Simulation summary

Formula	Symmetry	Functional	Remark	Result
LiCuZn4	Amm2	GGA-PBEsol	-	total magnetic moment per formula unit 0.00 μB
Hf2Co	I4/mcm	r²SCAN	-	total spin moment 0.00 μB per formula unit
Sr2MnHgO2Se2	Cm	WC	-	magnetic moment 0.00 μB/formula unit
Lu3InZr2F20	P1	r²SCAN	-	magnetic moment per formula unit 0.00 μB
HoFe2Ge2	I4/mmm	r²SCAN+rVV10	4f moments left out	magnetic moment 5.2 μB per formula unit
Fe2CoPd	P-6m2	LDA	another spin order may be lower	total magnetic moment per formula unit 7.15 μB
EuGd2O4	Cmcm	GGA-PBE	-	magnetic moment per formula unit 0.00 μB
LaPdIn4	Cmcm	r²SCAN	-	net moment 0.00 μB/formula unit
KLi2As	Pmmn	r²SCAN+rVV10	-	total magnetic moment per formula unit 0.00 μ_B
rutile CoF2	-	r²SCAN0	-	total spin moment 0.00 μB/formula unit
Tl2O	Immm	r²SCAN	-	total magnetic moment 0.00 μB/formula unit
Ba2SrV2O8	R3m	r²SCAN	-	total magnetic moment 0.01 μB per formula unit
BaO	Cmcm	r²SCAN	-	total spin moment 0.00 μB per formula unit
CoCu	P2/m	r²SCAN	another spin order may be lower	total magnetic moment 1.77 μB/formula unit
LiUS2	R-3m	r²SCAN	-	magnetic moment 0.00 μB/formula unit
NaGaTe2	I4/mcm	r²SCAN+rVV10	-	total moment μ_tot 0.00 μB per formula unit
HfNbO4	I41md	r²SCAN	-	magnetic moment per formula unit 0.00 μB
SbF3	P212121	r²SCAN+rVV10	-	total magnetic moment per formula unit 0.00 μB
AlSn2I3Cl4	P-3	HSE06+D3	-	total moment μ_tot 0.00 μB per formula unit
CsIr2P2	I4/mmm	GGA-PBEsol	-	magnetic moment 0.00 μB per formula unit
Pt4TeSe3	P-42m	r²SCAN	-	total magnetic moment 0.00 μB per formula unit
beta-ZrSi	Cmcm	r²SCAN	-	total magnetic moment per formula unit 0.00 μB
Er2OS2	Pnma	r²SCAN	4f moments left out	net moment 0.00 μB/formula unit
FeCo3PtNi3	P4mm	GGA-PBE	another spin order may be lower	total magnetic moment 10.50 μB/formula unit